Simulation summary

We ran HSE06 on GaBNSb in Cm, No. 8 and found that its volume of the conventional unit cell (8 atoms) is 119.4 Å³ and its volume per atom is 14.92 Å³.

When SnMoO4F2 in Pmmm, No. 47 is calculated with RPBE, the volume of the conventional unit cell (8 atoms) is 129.1 Å³ and the volume per atom is 16.13 Å³.

We ran PBE+D3(BJ) on Ta2O3Se in P3m1, No. 156 and found that its volume of the conventional unit cell is 85.83 Å³ and its number of atoms in the cell is 6.

When Pd5CuAu4 in P4/mmm, No. 123 is calculated with r²SCAN, the volume of the conventional unit cell is 155.8 Å³, the number of formula units Z is 1 and the volume per atom is 15.58 Å³.

When Pb2MgSnTe4 in P4mm, No. 99 is calculated with PBEsol, the volume of the conventional unit cell (8 atoms) is 249.5 Å³.

We ran SevenNet-0 (machine-learned potential) on carbon dioxide in C2, No. 5 and found that its volume of the conventional unit cell (24 atoms) is 227.8 Å³.

When Ba2GaNbO6 in Fm-3m, No. 225 is calculated with PBEsol, the volume of the conventional unit cell is 517.2 Å³ and the number of atoms in the cell is 40.

When CdZn5Se4Te2 in P31m is calculated with PBEsol, the volume of the conventional unit cell is 301.3 Å³ and the number of formula units Z is 1.

We ran r2SCAN+U on Mn2InF5 in P2_1, No. 4 and found that its volume of the conventional unit cell (Z = 2) is 225.4 Å³.

When CoZrH3 in Cmcm, No. 63 is calculated with rev-vdW-DF2, the volume of the conventional unit cell is 155.9 Å³ and the number of formula units Z is 4.

When trihafnium tetranitride in I-43d, No. 220 is calculated with PW91, the volume of the conventional unit cell (Z = 4) is 435.8 Å³.

We ran AM05 on PdCuZn2 in Pmmn, No. 59 and found that its volume of the conventional unit cell (Z = 2) is 103.2 Å³ and its volume per atom is 12.90 Å³.